- monoclinic Ba3ClN5OSi3 [No. 9]: r2SCAN meta-GGA magnitude of the Cl quadrupole coupling constant 12.9 MHz, highest-frequency Cl NQR line 6.65 MHz
- BeGeN2 [Pna21]: r²SCANh magnetic moment 0.00 Bohr magnetons per atom